Within r2SCAN+DMFT at 600 K with no U on the anions, paramagnetic, from the conductivity under 0.5 eV, Ti8CN4 [P-4m2] is found to have an effective plasma frequency ωp from the DMFT optical spectral weight below 0.5 eV of 3.72 eV.

Within r2SCAN+DMFT at 600 K with a U on the anions, paramagnetic, from the conductivity under 0.5 eV, V2O3 [C2/c] (double counting: following, bands: r2scan, kelvin: 600, wavelength: 633) (remark: as a metal, which may be false) is found to have an effective plasma frequency ωp from the DMFT optical spectral weight below 0.5 eV of 1.44 eV.